Simulation summary

We ran DFT (PBEsol) on Cl5FSrZn2 in No. 8 and found that its unit cell volume is 494.1 Å³, its number of atoms in the cell is 18 and its volume per atom is 27.45 Å³.
We ran DFT (r2SCAN) on Ba6In2Sr in No. 12 and found that its unit cell volume is 913.0 Å³ and its number of formula units Z is 2.
When PtSi in P213 is calculated with DFT (PBE), the unit cell volume (Z = 4) is 121.8 Å³ and the volume per atom is 15.22 Å³.
We ran DFT (r2SCAN) on AgCuGe2La in No. 119 and found that its unit cell volume is 195.8 Å³ and its number of atoms in the cell is 10.
We ran DFT (PBEsol) on M'-LuTaO4 in P2/c and found that its unit cell volume is 138.5 Å³ and its number of atoms in the cell is 12.
We ran DFT (r2SCAN) on Al3NiV12 in No. 47 and found that its unit cell volume is 213.4 Å³ and its number of formula units Z is 1.
When Ti3Nb2Al2 in R-3m is calculated with DFT (PBEsol), the unit cell volume (hexagonal axes) is 347.0 Å³ and the number of atoms in the cell is 21.
We ran MACE-MPA-0 (machine-learned potential) on Fe5Co2Pt in I-4m2 (remark: doubtful: the cells may differ in a second way, such as a distortion that only some of them made, so their differences needn't come from the stated change) and found that its unit cell volume (16 atoms) is 197.9 Å³.
We ran DFT (r2SCAN) on Cu2NiPt in No. 123 and found that its unit cell volume is 48.94 Å³, its number of formula units Z is 1 and its volume per atom is 12.24 Å³.
When La2O6W in No. 121 is calculated with DFT (PBE), the unit cell volume (Z = 2) is 304.4 Å³.
When Co2NiSi3 in No. 123 is calculated with PET-OMat-S (machine-learned potential), the unit cell volume (Z = 1) is 65.32 Å³.
When BaLu2O4 in No. 63 is calculated with DFT (r2SCAN), the unit cell volume (Z = 4) is 419.9 Å³ and the volume per atom is 15.00 Å³.
We ran DFT (r2SCAN) on SrCaFeRuO6 in P21 and found that its unit cell volume (Z = 2) is 231.2 Å³.
We ran DFT (r2SCAN) on BeO9Si4 in No. 5 and found that its unit cell volume (56 atoms) is 664.2 Å³ and its volume per atom is 11.86 Å³.
We ran DFT (PBEsol) on C6Mn2N6Ru in No. 162 and found that its unit cell volume is 204.3 Å³, its number of formula units Z is 1 and its volume per atom is 13.62 Å³.
When NaNbO6W in No. 113 is calculated with DFT (r2SCAN), the unit cell volume is 223.9 Å³ and the number of atoms in the cell is 18.
When Ge2PdPt7 in No. 8 is calculated with DFT (PBEsol), the unit cell volume is 316.3 Å³ and the number of atoms in the cell is 20.
When 9R Li in R-3m is calculated with PET-MAD-S 1.6 (machine-learned potential), the unit cell volume (hexagonal axes) is 189.7 Å³ and the number of atoms in the cell is 9.
We ran DFT (r2SCAN) on Co8Sn in No. 139 and found that its unit cell volume (Z = 2) is 213.3 Å³.
We ran SG4 on NbNi3 in Pmmn and found that its unit cell volume is 95.25 Å³ and its number of formula units Z is 2.
We ran MEAM (force field) on elemental manganese in No. 194 and found that its unit cell volume is 75.02 Å³ and its number of atoms in the cell is 6.
We ran DFT (PBEsol) on HfO6Sr2Zr in No. 123 and found that its unit cell volume is 139.4 Å³ and its number of formula units Z is 1.
We ran MACE-MPA-0 (machine-learned potential) on HfN3Zr2 in No. 11 and found that its unit cell volume (Z = 2) is 144.6 Å³ and its volume per atom is 12.05 Å³.
We ran r2SCAN+D4 on BrSTi in No. 59 and found that its unit cell volume is 133.1 Å³ and its number of formula units Z is 2.
We ran r2SCAN+rVV10 on O4Sn2Zr in No. 14 and found that its unit cell volume (28 atoms) is 441.6 Å³.
We ran PET-OMAD-S (machine-learned potential) on ordered Sn0.125Ge0.75Si0.125 in No. 38 and found that its unit cell volume is 381.2 Å³ and its number of atoms in the cell is 16.
When O6PbSn2Sr in No. 225 is calculated with DFT (PBE), the unit cell volume is 554.6 Å³ and the number of formula units Z is 4.
We ran DFT (PBEsol) on cubic GeTe in Fm-3m and found that its unit cell volume (8 atoms) is 204.0 Å³.
We ran DFT (PBEsol) on BaCdCl2H2O2 in No. 156 and found that its unit cell volume is 139.7 Å³ and its number of atoms in the cell is 8.
When Sb2GaN2As in P3m1 is calculated with DFT (r2SCAN), the unit cell volume is 113.4 Å³ and the number of formula units Z is 1.
When MgMnO4 in Cmcm is calculated with r2SCAN+U, the unit cell volume is 285.8 Å³ and the number of atoms in the cell is 24.
We ran DFT (r2SCAN) on ordered ZrSb0.5P0.5 in No. 194 and found that its unit cell volume (8 atoms) is 170.4 Å³.